Calculations on triclinic In2 Mg1 O6 V1 (space group P1) (temp. 300 K) with r2SCAN+U yield a κL along a in a single 100 nm grain of 4.5 W/m·K, a lattice thermal conductivity κL of an individual 100 nm crystallite along the b axis of 4.4 W/m·K and a lattice thermal conductivity along the c axis within a single 100 nm grain of 4.3 W/m·K.
With r2SCAN, we obtain for a (010) slab of monoclinic Ge1 Ru1 Sc2 Si1 (space group C2/m) (4.0 Å slab) an electron work function of 3.97 eV.
With r2SCAN+U, we obtain for monoclinic Ca3 O12 V4 Y1 (space group Pm) a second-order elastic constant C46 of 1.6 GPa.
Calculations on Sr3GaAlGe2 (space group Imm2) with r2SCAN (remark: metallic, and in good metals electrons carry most of the heat) yield a B/G of 1.32, a longitudinal wave speed cL of 4.58 km/s, a transverse sound velocity of 2.81 km/s, a Debye-averaged speed of sound of 3.10 km/s, a ΘD of 305 K and a κL,min of 0.62 W/m·K.
With r2SCAN with spin–orbit coupling, we obtain for negative charge carriers (e⁻) in triclinic N2 O1 Sr1 W1 (space group P1) (remark: The undoped crystal's own electrons and holes change the coefficient by 10 μV/K or more up to 10¹⁹ per cm³ at 900 K, and the second set's often at heavier doping and lower temperature too. Those values hang on the gap, and on giving electrons and holes the same relaxation time. r2SCAN usually makes a gap too narrow. HSE06 gives these bands a gap of 1.41 eV) a Seebeck coefficient at room temperature and a carrier concentration of 1e+18 cm⁻³ of -541 uV/K, a Seebeck coefficient at room temperature and a carrier concentration of 1e+19 cm⁻³ of -344 uV/K, a Seebeck coefficient at room temperature and a carrier concentration of 1e+20 cm⁻³ of -161 uV/K and a Seebeck coefficient at room temperature and a carrier concentration of 1e+21 cm⁻³ of -32 uV/K.
Calculations on cubic I6 Mn1 Rb2 (space group Fm-3m) with HSE06 yield a largest absolute integrated magnetization in any Mn atomic sphere of 4.07 Bohr magnetons and a largest absolute integrated magnetization in any I atomic sphere of 0.14 Bohr magnetons.
With r2SCAN, we obtain for tetragonal Hg4 Pd5 Y1 (space group I4/mmm) a density of 12.32 g cm⁻³, a cohesive energy of 3.05 eV atom⁻¹ and a total density of states (TDOS) at EF of 0.43 per eV per atom.
With r2SCAN with spin–orbit coupling, we obtain for p-type carriers in monoclinic TmNbO4 a max. power factor/τ (T = 300 K) of 10 ×10¹⁰ W/(m K² s), a max. power factor/τ (T = 600 K) of 25 ×10¹⁰ W/(m K² s) and a max. power factor/τ (T = 900 K) of 33 ×10¹⁰ W/(m K² s).